Crystal & Space group & Theory & Result \\
\hline
TaOF$_{3}$ & No. 136 & r2SCAN+rVV10 & ab-plane effective electron mass 6.0 mₑ; electron effective mass along c 0.37 mₑ \\
C$_{20}$H$_{14}$Cl$_{2}$N$_{2}$ & No. 2 & r2SCAN+rVV10 & electron effective mass at 4° from the a axis 3.6 mₑ; electron effective mass m* along a direction tilted 16° from the reciprocal axis b* 30 mₑ \\
rhombohedral Br6 Li2 Rb1 Sc1 & R-3, no. 148 & r2SCAN+rVV10 & ab-plane effective electron mass 5.3 mₑ \\
Li$_{3}$CrH$_{6}$ & No. 167 & r²SCAN & ab-plane effective electron mass 1.9 mₑ; electron effective mass along c 2.0 mₑ \\
Zn$_{2}$SnSiAs$_{4}$ & No. 121 & r²SCAN & ab-plane effective electron mass 0.13 mₑ; electron effective mass along c 0.23 mₑ \\
Tl$_{3}$LaTb$_{2}$Te$_{6}$ & No. 12 & r2SCAN+rVV10 & conduction-band effective mass along a 0.42 mₑ; electron m* (∥ b) 0.58 mₑ; out-of-plane (⊥ ab) electron effective mass m* 2.9 mₑ \\
Mn$_{5}$(AsO$_{4}$)$_{3}$Cl & No. 176 & r2SCAN+U & ab-plane effective electron mass 0.38 mₑ; electron effective mass along c 0.43 mₑ \\
ZrI2Cl & Amm2 & r2SCAN+rVV10 & electron effective mass along c 0.88 mₑ; electron m* (∥ b) 1.4 mₑ; conduction-band effective mass along a 5.4 mₑ \\
Li$_{3}$Ce$_{3}$HfS$_{8}$ & No. 166 & r²SCAN & ab-plane effective electron mass 0.61 mₑ; electron effective mass along c 1.4 mₑ \\
FePS3 & C2/m & r2SCAN+rVV10 & conduction-band effective mass along a 4.8 mₑ \\
AlPaVO$_{6}$ & No. 149 & r²SCAN & ab-plane effective electron mass 10 mₑ; electron effective mass along c 20 mₑ \\
PbInSe$_{2}$Br & No. 11 & r2SCAN+rVV10 & electron effective mass m$_{e}$* at 9° from c 0.21 mₑ; m$_{e}$* at 9° from the (100) plane normal 0.60 mₑ; electron m* (∥ b) 0.92 mₑ \\
C6H9NO5S & P21 & r2SCAN+rVV10 & electron m* (∥ b) 1.2 mₑ; electron effective mass at 8° from the a axis 22 mₑ; m$_{e}$* at 8° from the ab-plane normal 37 mₑ \\
Tl3PbBr5 & P212121 & r2SCAN+rVV10 & electron effective mass along c 0.81 mₑ; electron m* (∥ b) 0.85 mₑ; conduction-band effective mass along a 1.0 mₑ \\
La$_{3}$Ti$_{2}$TaO$_{11}$ & No. 26 & r²SCAN & conduction-band effective mass along a 0.95 mₑ; electron effective mass along c 3.5 mₑ \\
Zn$_{3}$(PO$_{4}$)$_{2}$·4H$_{2}$O & No. 2 & r²SCAN & effective mass of electrons at an angle of 21° to [1$\bar{1}$0] 0.44 mₑ; m$_{e}$* at 23° from the (100) plane normal 0.46 mₑ; electron effective mass m$_{e}$* at 7° from c 0.50 mₑ \\
Cs$_{3}$Ba$_{2}$PaS$_{6}$ & No. 12 & r2SCAN+rVV10 & electron m* (∥ b) 35 mₑ; electron effective mass at 6° from the a axis 42 mₑ \\
TiSe3 & P21/m & r2SCAN+rVV10 & electron effective mass at 2° from the a axis 0.19 mₑ; m$_{e}$* at 2° from the ab-plane normal 2.2 mₑ; electron m* (∥ b) 2.7 mₑ \\
C$_{6}$H$_{8}$N$_{2}$NiO$_{4}$S & No. 63 & r2SCAN+rVV10 & electron effective mass along c 12 mₑ \\
Sn$_{2}$SeS$_{3}$ & No. 2 & r2SCAN+rVV10 & electron effective mass along [01$\bar{1}$] 0.31 mₑ; effective mass of electrons at an angle of 8° to [011] 0.38 mₑ; m$_{e}$* at 8° from the (100) plane normal 0.59 mₑ \\
C$_{11}$H$_{10}$Cl$_{2}$N$_{2}$O$_{4}$ & No. 2 & r2SCAN+rVV10 & effective mass of electrons at an angle of 21° to [111] 2.1 mₑ; effective mass of electrons at an angle of 20° to [1$\bar{1}$$\bar{1}$] 20 mₑ; effective mass of electrons at an angle of 15° to [01$\bar{1}$] 38 mₑ \\
Rb2MgCdCl6 & R-3m & r2SCAN+rVV10 & ab-plane effective electron mass 0.42 mₑ; electron effective mass along c 0.96 mₑ \\
Na$_{2}$Sr$_{3}$PbO$_{6}$ & No. 12 & r²SCAN & electron effective mass m$_{e}$* at 9° from c 0.41 mₑ; m$_{e}$* at 9° from the (100) plane normal 0.47 mₑ; electron m* (∥ b) 0.52 mₑ \\
KLiWBr$_{6}$ & No. 163 & r2SCAN+U+rVV10 & ab-plane effective electron mass 2.1 mₑ; electron effective mass along c 2.0 mₑ \\